Calculated properties

[r²SCAN shifted to the HSE06 gap] monoclinic AuAsOSe (space group P2₁): refractive index in the long-wavelength limit = 2.47, high-frequency relative permittivity = 6.11, refractive index at 589 nm = 2.68, birefringence in the long-wavelength limit = 0.212, 589 nm birefringence = 0.287, photon energy hν at the 1 per micron onset of direct absorption = 2.71 eV
[r2SCAN meta-GGA] orthorhombic NiPd₁₄Ag (space group Amm2): mean net atomic charge of Ni from Bader analysis = 0.43 e, mean net atomic charge of Pd from Bader analysis = -0.04 e, mean net atomic charge of Ag from Bader analysis = 0.11 e
[r2SCAN meta-GGA] tetragonal TiTaN₂ (110) surface (space group P4/mmm), TiTaN₂ termination above TiTaN₂: change in distance of the outermost Ta atoms from the slab midplane on relaxation = -0.14 Å, change in distance of the outermost N atoms from the slab midplane on relaxation = 0.13 Å, change in distance of the outermost Ti atoms from the slab midplane on relaxation = -0.15 Å
[r2SCAN meta-GGA] tetragonal BaY₂PdO₅ (space group P4/mbm): E_above_hull = 5 meV/atom, cohesive energy = 6.13 eV atom⁻¹, density = 6.68 g/cc
[r²SCAN+rVV10] monoclinic C₇H₁₄BiNO₂S₂ (space group P2₁): theoretical electronic band gap = 3.40 eV
[r2SCAN meta-GGA] orthorhombic Pd₂Sb (space group Cmc2₁): modulus of rigidity = 41.8 GPa, elastic modulus (E) = 114 GPa, transverse contraction ratio = 0.36, density = 10.5 g/cc, bulk modulus B = 132 GPa, AU = 0.71 [expt.: density = 10.694 g/cm³ (naldrettite, calculated from X-ray cell)]
[r2SCAN meta-GGA] tetragonal Zr₂Ni₂In (space group P4₂/mnm): maximum ρλ over the transport axes = 29.4 ×10⁻¹⁶ Ω m²
[r2SCAN meta-GGA] triclinic aluminium orthovanadate (space group P1̄), V 2p core level, reference: vanadium, in space group 229: EB referred to the valence-band maximum (VBM) = 514.72 eV, BE shift = 2.62 eV, initial-state component of the XPS chemical shift = 0.47 eV, screening contribution to ΔEB = 2.15 eV
[r2SCAN meta-GGA] cubic cadmium(II) telluride, (Ga_Cd–V_Te) defect complex: Eb for Ga_Cd• + V_Te•• ⇌ (Ga_Cd–V_Te)••• (energy cost of separating the pair) = -0.80 eV, Eb for Ga_Cd• + V_Te× ⇌ (Ga_Cd–V_Te)• (energy cost of separating the pair) = 0.38 eV
[HISS] tetragonal Pt₅InBi (space group P4/mmm), V_Pt× (10-fold site), 28 atoms per supercell: density of states within about 0.4 eV of the Fermi energy = 0.230 states/eV per atom
[r²SCAN+rVV10 shifted to the HSE06 gap] orthorhombic CsRb₂AlSb₂ (space group Ibam): theoretical onset energy in excess of the band gap Eg = 0.33 eV, photon energy hν at the 10 per micron onset of direct absorption = 1.93 eV, direct absorption coefficient at 589 nm = 17 per μm, ideal PCE at 0.5 μm absorber thickness (direct transitions only) = 23.4 %
[r2SCAN meta-GGA] tetragonal Ti₅MoZn₂ (space group I4/mmm): bare intraband plasma frequency ħω_p = 3.37 eV, lowest unscreened intraband plasma energy over electric-field directions = 2.42 eV, lowest plasmon energy = 17.04 eV, total solar absorptance of an opaque surface = 43 %, visible light transmittance of a 10 nm film = 20 %, width of the hyperbolic region = 0.00 eV
[r2SCAN meta-GGA] CsPtIO6 (space group P312): me* in the ab plane = 1.4 m0, electron effective mass along c = 5.7 m0
[r²SCAN+rVV10] GeSeS (space group I-42d), random alloy: mixing enthalpy = 5.8 meV/atom, symmetric Margules parameter W = 0.035 eV per shared site, density = 4.03 g/cc, relative volume of mixing ΔV_mix/V_Vegard = 0.6 %
[r²SCAN+rVV10] C4H12Br4CuN2 (space group C2/c): E_above_hull = 109 meV/atom, cohesive energy = 3.73 eV atom⁻¹, density = 2.74 g/cc
[DFT (PBEsol)] cubic NbCoSi (space group F4̄3m), lattice parameters set to MoCoSi values (remark: without LO-TO splitting): highest-frequency Γ mode without LO–TO splitting = 365 cm-1
[HSE06 hybrid DFT] tetragonal Li₂KICl₂ (space group I4̄2m): volume = 27.2 Å^3/atom
[r2SCAN meta-GGA] monoclinic K₄NiPdS₄ (space group C2/m), (001) biaxial strain, ε∥ = -3.6%, ε⊥ = 0: E_strain = 17.71 meV/atom, average of the two in-plane principal stresses (tension taken as positive) = -3.536 GPa
[DFT (PBEsol)] TaNb3Ni8 (space group P3m1): volume = 12.5 Å^3/atom
[HSE06 hybrid DFT] orthorhombic Ba₄Mn₂O₇ (space group Cmce): magnitude of the largest Mn magnetic moment within atomic spheres = 3.23 μ_B
[r²SCAN with HSE06 band edges] Ruddlesden–Popper Ba₃Sn₂O₇, N_O, Wyckoff position 8g (0, 0.5, 0.1), chemical potential limit giving the lowest defect formation energy: energy of formation for net charge +1 with the electron chemical potential at the VBM = 1.66 eV, energy of formation for net charge 0 with the electron chemical potential at the VBM = 2.90 eV, energy of formation for net charge -1 with the electron chemical potential at the VBM = 5.23 eV
[r²SCAN+U] monoclinic AlW₂MoO₈ (space group P2/c) (remark: without LO-TO splitting): highest-frequency Γ mode without LO–TO splitting = 828 cm-1
[DFT (PBEsol)] monoclinic Tl₃TeCl (space group C2/m) (remark: doubtful: it includes the strain energy of another functional's geometry): enthalpy of formation = -0.44 eV atom⁻¹
[r²SCAN+rVV10 and r²SCAN] rhombohedral thallium bismuth diselenide (space group R3̄m): Fröhlich coupling constant α for electrons = 0.471, electron polaron binding energy Ep = 8.4 meV, e⁻ polaron eff. mass = 0.13 m0, αh = 0.503, hole polaron binding energy = 8.9 meV, polaron mass for holes = 0.15 m0